First-principles data

r²SCAN run on TiNiP (Pnma), (110) surface, no spin finished: γ_surf = 2.0 J/m2
r²SCAN+rVV10 run on monoclinic ScSbTe3 (C2/c, monoclinic), (110) slab finished: γ_surf = 0.4 J/m2
r²SCAN+U run on MnSiO3 (C2/c), (110) surface, ending in O over Mn finished: γ_surf = 0.8 J/m2
r²SCAN run on Hf2TiN (P63/mmc), (20-21) surface finished: γ_surf = 2.0 J/m2
r²SCAN run on V3W6Mo2 (C2/m), (20-1) surface finished: γ_surf = 3.6 J/m2
r²SCAN+rVV10 run on monoclinic TeSe2 (C2, monoclinic), (100) slab, outermost layer Se, subsurface Te finished: γ_surf = 0.2 J/m2
r²SCAN run on tetragonal Sr3GeO5 (I4cm, tetragonal), (101) slab (remark: may be polar) finished: γ_surf = 1.1 J/m2
r²SCAN+rVV10 run on CoBr2 (P-3m1), (11-22) surface finished: γ_surf = 0.4 J/m2
r²SCAN+rVV10 run on orthorhombic Tm2BaS4 (Pnma, orthorhombic), (001) slab, outermost layer S, subsurface BaS finished: γ_surf = 0.9 J/m2
r²SCAN run on SmNiB4 (Pbam), (041) surface, no spin finished: γ_surf = 1.8 J/m2
r²SCAN run on Fe3Co4Ge (P4/mmm), (113) surface finished: γ_surf = 2.5 J/m2
r²SCAN+rVV10 run on rhombohedral SnAlNaP2 (R3m, rhombohedral), (11-20) slab finished: γ_surf = 0.9 J/m2
r²SCAN run on tetragonal UMgPbBa3O9 (P4/nmm, tetragonal), (110) slab (remark: may be polar) finished: γ_surf = 1.0 J/m2
r²SCAN run on tetragonal ZnHgMg2S4 (I-42m, tetragonal), (001) slab finished: γ_surf = 0.5 J/m2
r²SCAN run on orthorhombic AlScGe (Cmcm, orthorhombic), (130) slab, outermost layer Ge, subsurface Sc finished: γ_surf = 0.9 J/m2
HSE run on monoclinic ordered Cs0.2Rb0.8F (C2/m, monoclinic), (100) slab, 5.8 Å thin film finished: γ_surf = 0.4 J/m2